Compound & Symmetry & System & Functional & Result \\
\hline
NaAl4W3Re4O27 & Pmc21 & wavelength: 633, thickness: 10 & DFT (r2SCAN) & lowest principal plasma energy 0.01 eV; width of the transparency window above the lowest plasmon 1.33 eV; R at 633 nm 34 %; localised surface plasmon Q factor (−ε$_{1}$/ε$_{2}$) for 633 nm light 1.43; L* value 58; CIE b* 41 \\
Ti4SiC2 & Cmcm & wavelength: 633, thickness: 10 & DFT (r2SCAN) & lowest principal plasma energy 1.94 eV; ratio of the second-largest to the largest principal plasma energy 0.96; R at 633 nm 50 %; localised surface plasmon Q factor (−ε$_{1}$/ε$_{2}$) for 633 nm light 0.00; L* value 74; a* 1 \\
CuZnS2 & R3m & - & DFT (r2SCAN) & lowest principal plasma energy 3.12 eV; ratio of the second-largest to the largest principal plasma energy 1; solar-weighted absorptance of a planar surface 50 %; visible light transmission (VLT) at 10 nm film thickness 93 %; localised surface plasmon Q factor (−ε$_{1}$/ε$_{2}$) for 633 nm light 0.39; R at 633 nm 32 % \\